First-principles data

PET-OMat-S (machine-learned potential) predicts that WMn2Si in Fm-3m has a unit cell volume (16 atoms) of 194.9 Å³.
r2SCAN+rVV10 predicts that TiP-type HfAs has a unit cell volume (Z = 4) of 156.2 Å³.
PET-MAD-S 1.6+D3(BJ) (machine-learned potential) predicts that MgBrAt in C2/m has a conventional cell volume of 382.9 Å³ and a number of atoms in the cell of 12.
PBEsol predicts that Hf2VC3 in I4/mmm has a cell volume V (12 atoms) of 133.8 Å³.
HSE06 gives ScHfCoNi in F-43m a volume of the unit cell of 247.2 Å³, a number of atoms in the cell of 16 and a volume per atom of 15.45 Å³.
HSE06 predicts that Ni₆GeSe₂ in P6̄2m has a unit cell volume (9 atoms) of 121.9 Å³.
PET-OMat-S (machine-learned potential) predicts that InSc₂Y₃N₆ in P3m1 has a unit cell volume of 160.3 Å³ and a number of atoms in the cell of 12.
r²SCAN gives ordered AlP₀.₂As₀.₂Sb₀.₆ in R3m a volume of the unit cell (hexagonal axes) of 786.6 Å³, a number of atoms in the cell of 30 and a volume per atom of 26.22 Å³.
LDA gives ordered Hf₀.₅Zr₀.₅SnTe₄ in I4̄m2 a unit cell volume (24 atoms) of 804.0 Å³.
LDA predicts that rock-salt TiN in Fm-3m has a volume of the unit cell of 72.85 Å³ and a number of atoms in the cell of 8.
MEAM (force field) predicts that L21-AlNi₂Ti has a conventional cell volume of 195.2 Å³ and a number of formula units Z of 4.
PBE predicts that V₃MnLi₂O₈ in P6₃mc has a unit cell volume of 280.4 Å³, a number of atoms in the cell of 28 and a volume per atom of 10.01 Å³.
PET-OMat-S (machine-learned potential) predicts that V₂CuO₆ in P1̄ has a volume of the unit cell (Z = 1) of 123.4 Å³.
r²SCAN predicts that ThZn₂Rb₂SeS₄ in Cmc2₁ has a unit cell volume of 1110 Å³, a number of formula units Z of 4 and a volume per atom of 27.75 Å³.
r2SCAN+U gives BiMn₃B₄O₁₂ in C2 a volume of the conventional unit cell (40 atoms) of 410.4 Å³ and a volume per atom of 10.26 Å³.
PBEsol predicts that MnAg5Al in P4/mmm (remark: doubtful) has a unit cell volume (7 atoms) of 120.6 Å³.
r²SCAN predicts that YZnCa₂ in P4mm has a conventional cell volume of 126.6 Å³ and a number of formula units Z of 1.
PET-OMAD-S (machine-learned potential) predicts that InCuTe₂ in C2/m has a unit-cell volume of 191.3 Å³ and a number of formula units Z of 2.
r2SCAN+rVV10 gives Al₂CuAgTe₄ in I4̄ a volume of the unit cell of 458.1 Å³, a number of atoms in the cell of 16 and a volume per atom of 28.63 Å³.
HSE06 predicts that Fe₂Sr₂OS₂Br₂ in I4/mmm has a volume of the conventional unit cell of 378.1 Å³ and a number of formula units Z of 2.
rev-vdW-DF2 gives Ge₂Sc₂S₅ in P3̄m1 a conventional cell volume of 186.0 Å³, a number of formula units Z of 1 and a volume per atom of 20.67 Å³.
r²SCAN predicts that GaZnZrHf in F222 has a unit cell volume (Z = 4) of 290.2 Å³.
PET-OMat-S (machine-learned potential) gives Nb₃HfN₄ in C2/m a unit-cell volume (Z = 4) of 355.5 Å³ and a volume per atom of 11.11 Å³.
r²SCAN gives AgSbS₂ in R3m a volume of the conventional unit cell (hexagonal axes, 12 atoms) of 308.6 Å³.
r2SCAN+U+rVV10 predicts that Ti₂NaCl₆ in R3 has a conventional cell volume (hexagonal axes) of 621.5 Å³ and a number of formula units Z of 3.
r²SCAN gives Cd₂SO in P4̄m2 a unit cell volume (Z = 1) of 81.93 Å³.
SevenNet-l3i5 (machine-learned potential) predicts that CaS2 in Immm has a volume of the unit cell of 140.6 Å³ and a number of atoms in the cell of 6.
PBEsol predicts that Zr3SeS2 in R32 has a cell volume (hexagonal axes) of 324.0 Å³ and a number of formula units Z of 3.
LDA predicts that Li₂NaRbTe₂ in P4mm has a unit cell volume of 166.3 Å³, a number of formula units Z of 1 and a volume per atom of 27.72 Å³.
r²SCAN predicts that Bi₄ThAc₃ in R3̄m has a volume of the unit cell (hexagonal axes) of 937.4 Å³ and a number of atoms in the cell of 24.
HSE06 predicts that Ni₃Nb in P6₃/mmc has a unit cell volume of 95.41 Å³ and a number of atoms in the cell of 8.
r²SCAN gives AlPt₄Mn₃ in P4/mmm a conventional cell volume of 117.4 Å³ and a number of atoms in the cell of 8.